DFT results

PBEsol+DMFT at 600 K with a fixed double counting, paramagnetic predicts that intermetallic HfMnIr<sub>2</sub> (Fm-3m, #225) (double counting: fixed, kelvin: 600) has an E<sub>g</sub> (DMFT, paramagnetic) of 0.0 eV, a largest long-lived local moment along one axis in paramagnetic DMFT of 4.0 Bohr magnetons and a largest equal-time local moment ⟨m_z²⟩^(1/2) from dynamical mean-field theory (DMFT) of 4.11 Bohr magnetons.